Calculated properties

crystal	symmetry	system	method	remark	result	measured
rhombohedral Li$_{18}$Th$_9$As$_{17}$Se	#160	-	r2SCAN+D4	-	calculated widest gap near the Fermi level 1.391 eV; calculated gap between filled and empty levels 0.000 eV	-
perovskite RbUO$_3$	-	K at the Rb position, 1 in every 8 substituted	HSE	doubtful	calculated widest gap near the Fermi level 3.402 eV	-
monoclinic BaScAsO$_5$	#15	neutral O monovacancy (site 2 of 3), 32-atom simulation cell	HSE	-	calculated widest gap near the Fermi level 4.774 eV; calculated gap between filled and empty levels 4.774 eV	-
tetragonal Ba$_5$Bi$_2$O$_2$	#123	Se at the Bi position (12-fold site), 1 in every 8 substituted	DD-r2SCANH	-	calculated widest gap near the Fermi level 0.594 eV; largest spin moment on one atom 0.015 μB	-
Ga5AlP6	Pmm2	neutral Al-on-P antisite (site 2 of 4), 24-atom cell	SCAN+rVV10	doubtful: the moment doesn't fit the electron count, so bands are partly filled on this k-mesh	calculated widest gap near the Fermi level 0.406 eV; calculated gap between filled and empty levels 0.000 eV	-
TiVO3	R3c	Mn substituting for V, 1 in 8	B3LYP	-	calculated widest gap near the Fermi level 1.285 eV; calculated gap between filled and empty levels 1.285 eV; net spin moment of the cell 2 μB; largest spin moment on one atom 4.427 μB	-
rhombohedral Sr$_3$Bi$_2$Se$_6$	#166	Sn at the Bi position, 1 in every 6 substituted	GW (G0W0@r2SCAN)	doubtful	calculated widest gap near the Fermi level 0.550 eV; calculated gap between filled and empty levels 0.550 eV	-
Ge2Si	C2221	neutral Ge-on-Si antisite, 24-atom cell	HSE	-	calculated widest gap near the Fermi level 1.288 eV; calculated gap between filled and empty levels 1.288 eV	-
rhombohedral SrLaAsS	#160	-	HSE	-	calculated widest gap near the Fermi level 1.307 eV; calculated gap between filled and empty levels 1.307 eV	-
beta-Y$_2$Si$_2$O$_7$	#12	Hf at the Y position, 1 in every 6 substituted	PBEsol+SOC	-	calculated widest gap near the Fermi level 4.311 eV; calculated gap between filled and empty levels 0.000 eV	-
anti-K2NiF4-type K$_4$OBr$_2$	-	neutral O monovacancy, 35-atom simulation cell	GGA-PBEsol	-	calculated widest gap near the Fermi level 0.825 eV; calculated gap between filled and empty levels 0.204 eV	-
orthorhombic YScO$_3$	#62	Au at the Sc position, 1 in every 8 substituted	GGA-PBEsol	-	calculated widest gap near the Fermi level 2.089 eV; calculated gap between filled and empty levels 0.000 eV	YScO3 (amorphous): band gap = 6.0 eV (film)
tetragonal RbAuC$_2$	#123	Sr at the Rb position, 1 in every 8 substituted	HSE	-	calculated widest gap near the Fermi level 2.772 eV; calculated gap between filled and empty levels 0.000 eV	-
Cs4AgI3	Cmmm	Hg substituting for Ag, 1 in 4	DD-RSH-CAM	-	calculated widest gap near the Fermi level 2.208 eV; calculated gap between filled and empty levels 1.621 eV; net spin moment of the cell 1 μB; largest spin moment on one atom 0.085 μB	-
kesterite Cu$_2$ZnSnSe$_4$	-	Mo at the Sn position, 1 in every 4 substituted	r2SCANh	-	calculated widest gap near the Fermi level 0.961 eV; calculated gap between filled and empty levels 0.961 eV; net spin moment of the cell 2 μB; largest spin moment on one atom 1.685 μB	undoped Cu2ZnSnSe4 (kesterite, I-4): band gap = 1.05 eV (direct, at zone centre, diffuse reflectance and transmission)
rhombohedral silver fulminate (AgNCO)	-	Se at the O position, 1 in every 6 substituted	PBEsol0	-	calculated widest gap near the Fermi level 3.830 eV; calculated gap between filled and empty levels 3.830 eV	-